First-principles data

GAM gives Sb5Ga3N4As4 (R3m, No. 160) (remark: doubtful: it includes the strain energy of another functional's geometry) a formation energy of 0.43 eV/atom.

MS2 gives NaYTe4O10 (P42/nbc) a formation energy of -1.66 eV/atom.

r²SCAN+rVV10 predicts that K2ErBiTe4 (potassium erbium bismuth telluride) (P2/m, No. 10) has a formation energy of -1.18 eV/atom.

DFT (r2SCAN) gives La2PtO5 (lanthanum platinum oxide) (P21/c, No. 14) a formation energy of -2.60 eV/atom.

DFT (r2SCAN) gives the Ti-Ni-Zn compound Ti5Ni6Zn (Immm, No. 71) a formation energy of -0.36 eV/atom.

DFT (r2SCAN) gives Ca3TeO6 (P21/c) a formation energy of -2.62 eV/atom.

DFT-PBEsol predicts that AgGa2SbSe2 (I-4m2) has a formation energy of -0.26 eV/atom.

r²SCAN+rVV10 gives Ba3SrIr (Cc) a formation energy of -0.16 eV/atom.